MgRh6Ga5 in Immm / r2SCAN / mean imaginary part of the interband dielectric function from 800 to 2500 nm 19
CaNbIr in P4/nmm / r2SCAN / mean imaginary part of the interband dielectric function from 800 to 2500 nm 15
Y2Rh4Zn2B in I4/mmm / r2SCAN / mean imaginary part of the interband dielectric function from 800 to 2500 nm 29
inverse perovskite Sc3InN / r2SCAN / mean imaginary part of the interband dielectric function from 800 to 2500 nm 5.4
Ti2Pd3Pt3 in P63/mmc / r2SCAN / mean imaginary part of the interband dielectric function from 800 to 2500 nm 29
EuBe2P2 in P-3m1 / r2SCAN / mean imaginary part of the interband dielectric function from 800 to 2500 nm 6.4
PdPt2AgB in P4/mmm / r2SCAN / mean imaginary part of the interband dielectric function from 800 to 2500 nm 43
Ca3Cu2Au9 in Immm / r2SCAN / mean imaginary part of the interband dielectric function from 800 to 2500 nm 46
Y3Pd12Ag in P4/mmm / r2SCAN / mean imaginary part of the interband dielectric function from 800 to 2500 nm 23
Y3RhIr2Al2Sn in Amm2 / r2SCAN / mean imaginary part of the interband dielectric function from 800 to 2500 nm 40
Sc3RuPd2Ga3 in P-62m / r2SCAN / mean imaginary part of the interband dielectric function from 800 to 2500 nm 34
CuZn3 in P63/mmc / r2SCAN / mean imaginary part of the interband dielectric function from 800 to 2500 nm 2.5
Ir4ZnAl3 in Pmmm / r2SCAN / mean imaginary part of the interband dielectric function from 800 to 2500 nm 16
Ti3PtN in Imma / r2SCAN / mean imaginary part of the interband dielectric function from 800 to 2500 nm 36
Ti5TaRh4 in P4/mmm / r2SCAN / mean imaginary part of the interband dielectric function from 800 to 2500 nm 43
YAlB4 in Pbam / r2SCAN / mean imaginary part of the interband dielectric function from 800 to 2500 nm 32